Computed values

According to DD-RSH-CAM, V$_{Se}$ in spinel Y$_{2}$ZnSe$_{4}$ (remark: further charges may be stable) has a (2+/+) level relative to the valence band maximum of 1.37 eV, a (2+/+) level's depth below the conduction band minimum of 0.06 eV, a (+/0) level relative to the valence band maximum of 1.42 eV and a donor ionization energy (+/0) of 0.01 eV.
According to r²SCAN, a nearest-neighbor La$_{Ca}$–H$_{i}$ pair in calcium fluoride (Fm$\bar{3}$m) (remark: the host may rearrange around La_Ca–H_i(-1)) has an acceptor ionization energy (0/-) of 7.67 eV.
At the HSE level, N$_{Se}$ in barium silver scandium selenide (BaAgScSe$_{3}$) (P2$_{1}$/m) (Wyck. 2e, frac. coords [0.54, 0.25, 0.36]) shows an acceptor ionization energy (0/-) of 0.03 eV and a (0/-) level's depth below the conduction band minimum of 1.39 eV.
At the HSE level, V$_{La}$ in lanthanum bismuth selenide (LaBi$_{3}$Se$_{6}$) (P2$_{1}$/m) shows a (+/-) level relative to the valence band maximum of 0.32 eV, a (+/-) level's depth below the conduction band minimum of 1.25 eV, a (-/3-) level relative to the valence band maximum of 0.58 eV and a (-/3-) level's depth below the conduction band minimum of 0.99 eV.